Calculated properties

Ga7Fe21O40 [P-1, no. 2]; r²SCAN+U; maximum on-site magnetic moment 3.98 Bohr magnetons; magnetic polarization J 0.64 T; FM stabilisation energy against the most favourable competing order -146 meV per magnetic atom
CrFeCuAgO4 [P2/c, no. 13]; r²SCAN+U (remark: the magnetic order is undecided); maximum on-site magnetic moment 3.99 Bohr magnetons; magnetic polarization J 0.25 T; FM stabilisation energy against the most favourable competing order -20 meV per magnetic atom
gadolinium metaborate (GdB3O6) [C2/m, no. 12]; DFT-r2SCAN; maximum on-site magnetic moment 6.87 Bohr magnetons; magnetic polarization J 0.00 T; FM stabilisation energy against the most favourable competing order -1 meV per magnetic atom
CoCaO3 [Pnma, no. 62]; DFT-r2SCAN; maximum on-site magnetic moment 0.97 Bohr magnetons; magnetic polarization J 0.00 T; FM stabilisation energy against the most favourable competing order -11 meV per magnetic atom
Zn9Ir15Co8 [P-6m2, no. 187]; DFT-r2SCAN (remark: the magnetic order is undecided); maximum on-site magnetic moment 2.18 Bohr magnetons; magnetic polarization J 0.56 T; magnitude of the spin polarization at the Fermi level 21 %; FM stabilisation energy against the most favourable competing order 0.0 meV per magnetic atom
In31VP32 [P-43m, no. 215]; r²SCAN+rVV10 (remark: the magnetic order is undecided); maximum on-site magnetic moment 1.69 Bohr magnetons; magnetic polarization J 0.01 T; FM stabilisation energy against the most favourable competing order 0.0 meV per magnetic atom
Co4Ni3GdO12 [Im-3, no. 204]; DFT-r2SCAN (remark: the magnetic order is undecided); maximum on-site magnetic moment 6.91 Bohr magnetons; magnetic polarization J 0.39 T; FM stabilisation energy against the most favourable competing order -4 meV per magnetic atom
Sc2Sr3O7 [I4/mmm, no. 139]; DFT-r2SCAN (remark: the magnetic order is undecided); maximum on-site magnetic moment 0.41 Bohr magnetons; magnetic polarization J 0.13 T; magnitude of the spin polarization at the Fermi level 100 %; FM stabilisation energy against the most favourable competing order 4 meV per magnetic atom
Nb2ScO6 [P42/mnm, no. 136]; DFT-r2SCAN; maximum on-site magnetic moment 0.19 Bohr magnetons; magnetic polarization J 0.00 T; magnitude of the spin polarization at the Fermi level 0.00 %; FM stabilisation energy against the most favourable competing order -12 meV per magnetic atom
V3Sc2O8 [C2/m, no. 12]; DFT-r2SCAN; maximum on-site magnetic moment 1.38 Bohr magnetons; magnetic polarization J 0.00 T; FM stabilisation energy against the most favourable competing order -16 meV per magnetic atom
WCu2O6 [P-1, no. 2]; DFT-r2SCAN; maximum on-site magnetic moment 0.59 Bohr magnetons; magnetic polarization J 0.05 T
V4MoMn [P4/mmm]; DFT-r2SCAN; maximum on-site magnetic moment 2.16 Bohr magnetons; magnetic polarization J 0.00 T; magnitude of the spin polarization at the Fermi level 0.00 %
FeNb4P [P4/mcc, no. 124]; DFT-r2SCAN; maximum on-site magnetic moment 1.83 Bohr magnetons; magnetic polarization J 0.16 T; magnitude of the spin polarization at the Fermi level 1 %; FM stabilisation energy against the most favourable competing order 17 meV per magnetic atom
Co4FeTh [P-6m2, no. 187]; DFT-r2SCAN; maximum on-site magnetic moment 2.78 Bohr magnetons; magnetic polarization J 1.12 T; magnitude of the spin polarization at the Fermi level 79 %
RuMg2O4 [P4122, no. 91]; DFT-HSE06; maximum on-site magnetic moment 1.18 Bohr magnetons; magnetic polarization J 0.00 T
Fe2AlS4 [Fd-3m]; DFT-r2SCAN (remark: the magnetic order is undecided); maximum on-site magnetic moment 3.64 Bohr magnetons; magnetic polarization J 0.00 T; magnitude of the spin polarization at the Fermi level 0.00 %